DFT results

At the MACE-MPA-0 (machine-learned potential) level, potassium lithium tantalum oxide (KLiTa2O6) [Pmm2] shows a unit cell volume of 130.0 Å³ and a number of formula units Z of 1.
At the r²SCAN level, cesium potassium copper silicide (CsK2CuSi4) [Ama2] shows a unit cell volume (32 atoms) of 1021 Å³.
At the r²SCAN+rVV10 level, potassium strontium tin telluride (K2SrSnTe4) [P21212] shows a unit cell volume of 587.7 Å³, a number of atoms in the cell of 16 and a volume per atom of 36.73 Å³.
According to GFN1-xTB (tight binding), the Ta-W compound TaW8 [I4/mmm] has a unit cell volume of 299.1 Å³, a number of atoms in the cell of 18 and a volume per atom of 16.62 Å³.
At the PET-OMAD-S (machine-learned potential) level, Cd4S3Se [P-43m] shows a unit cell volume (8 atoms) of 204.4 Å³ and a volume per atom of 25.55 Å³.
At the r²SCAN level, Cd5S2Te3 [R3m] shows a unit cell volume (hexagonal axes) of 932.6 Å³, a number of formula units Z of 3 and a volume per atom of 31.09 Å³.
According to revPBE, Cs2SnI6 [Fm-3m] has a unit cell volume (36 atoms) of 2012 Å³ and a volume per atom of 55.90 Å³.
According to r²SCAN, the Nb-Fe-Ru compound NbFe2Ru [F-43m] has a unit cell volume (16 atoms) of 221.3 Å³.